DFT results

r2SCAN+rVV10 run on NaCu2InI6 (C2) finished: total magnetic moment = 0.00 μB per formula unit
DFT-r2SCAN run on V4WFe (P4/mmm) finished: total magnetic moment = 0.00 μB per formula unit
PBE+U run on Mn2Fe3O8 (Cmce) (remark: another spin order may be lower) finished: total magnetic moment = 8.00 μB per formula unit
r2SCAN+rVV10 run on AlCsAs2S5 (C222_1, orthorhombic) finished: total magnetic moment = 0.00 μB per formula unit
DFT-r2SCAN run on GaNi2U (P6_3/mmc, hexagonal) finished: total magnetic moment = 0.00 μB per formula unit
BLYP run on BiFeRu2 (Fm-3m, cubic) finished: total magnetic moment = 4.57 μB per formula unit
r2SCAN+rVV10 run on SnHgCu2Se4 (I-4, tetragonal) finished: total magnetic moment = 0.00 μB per formula unit
DFT-r2SCAN run on ScTiSb (P4/nmm) finished: total magnetic moment = 0.00 μB per formula unit
DFT-r2SCAN run on Mn11Sb8 (Pnma, orthorhombic) finished: total magnetic moment = 0.00 μB per formula unit
DFT-r2SCAN run on VAg2LiO4 (Pna2_1, orthorhombic) finished: total magnetic moment = 0.00 μB per formula unit
DFT-PBEsol run on Ni3Pt2Fe3 (P4mm, tetragonal) (remark: another spin order may be lower) finished: total magnetic moment = 11.00 μB per formula unit
DFT-r2SCAN run on La17Se24 (I-4, tetragonal) finished: total magnetic moment = 0.00 μB per formula unit
DFT-r2SCAN run on Au2Mn (I4/mmm, tetragonal) (remark: the magnetic order is undecided) finished: total magnetic moment = 4.22 μB per formula unit
OFR2 run on NiCo10Fe (Pmm2, orthorhombic) (remark: another spin order may be lower) finished: total magnetic moment = 19.38 μB per formula unit
r2SCAN+U run on TiICl2 (C2/m, monoclinic) (remark: the magnetic order is undecided) finished: total magnetic moment = 1.0 μB per formula unit
DFT-r2SCAN run on MgWN2 (P31) finished: total magnetic moment = 0.00 μB per formula unit